MACE-MPA-0 (machine-learned potential) run on MgHgSn2As2P2 [C2] finished: G_VRH = 15.27 GPa, polycrystalline Young's modulus (Hill) = 41.90 GPa, highest zone-center phonon frequency of the computed cell = 338.1 cm^-1, E_mix (ref. MgHgSn2As4 and MgHgSn2P4, both I-4) = 6.049 meV per atom, Voigt-Reuss-Hill Poisson ratio ν_VRH = 0.372, polycrystalline longitudinal sound velocity = 3.805 km/s
PET-OMat-S (machine-learned potential) run on HfTiMoCo [P4mm] finished: G_VRH = 51.13 GPa, polycrystalline Young's modulus (Hill) = 138.9 GPa, C11 = 241.4 GPa, C12 = 149.3 GPa, C13 = 104.5 GPa, C33 = 267.4 GPa
PET-MAD-S 1.6 (machine-learned potential) run on HfNbN2 [Pmm2] finished: G_VRH = 195.3 GPa, polycrystalline Young's modulus (Hill) = 469.6 GPa, Voigt-Reuss-Hill Poisson ratio ν_VRH = 0.202, polycrystalline longitudinal sound velocity = 6.904 km/s, transverse elastic wave velocity in the polycrystal = 4.219 km/s, θ_D from elastic constants = 617.6 K
PET-OMat-S (machine-learned potential) run on GaAlB2N4 [Pm] finished: G_VRH = 171.8 GPa, polycrystalline Young's modulus (Hill) = 417.2 GPa, Voigt-Reuss-Hill Poisson ratio ν_VRH = 0.215, Vickers hardness (empirical model) = 25.93 GPa, polycrystalline longitudinal sound velocity = 10.46 km/s, transverse elastic wave velocity in the polycrystal = 6.304 km/s
MACE-MPA-0 (machine-learned potential) run on Fe5In [Cmmm] finished: G_VRH = 66.92 GPa, polycrystalline Young's modulus (Hill) = 174.9 GPa, Voigt-Reuss-Hill Poisson ratio ν_VRH = 0.307, polycrystalline longitudinal sound velocity = 5.413 km/s, transverse elastic wave velocity in the polycrystal = 2.857 km/s, θ_D from elastic constants = 401.4 K
SevenNet-0 (machine-learned potential) run on ZrTi5O3 [P31m] finished: G_VRH = 68.11 GPa, polycrystalline Young's modulus (Hill) = 182.2 GPa, highest zone-center phonon frequency of the computed cell = 423.1 cm^-1, E_mix (ref. Ti2O and Zr2O, both P-3m1) = -14.04 meV per atom, Voigt-Reuss-Hill Poisson ratio ν_VRH = 0.338, polycrystalline longitudinal sound velocity = 7.145 km/s
PBEsol run on Ga3B4P7 [I-4m2] finished: G_VRH = 90.81 GPa, polycrystalline Young's modulus (Hill) = 218.9 GPa, C11 = 252.8 GPa, C12 = 35.61 GPa, C13 = 74.24 GPa
PBEsol run on MgCN2 [R-3m] finished: G_VRH = 24.97 GPa, polycrystalline Young's modulus (Hill) = 69.36 GPa, C11 = 149.2 GPa, C12 = 45.59 GPa, C13 = 61.55 GPa